Computed values

Formula & Symmetry & Theory & Elastic shear modulus [GPa] & Young's modulus [GPa] \\
\hline
TaAlCaBaO$_{6}$ & F-43m & DFT-r2SCAN & 106 & 266 \\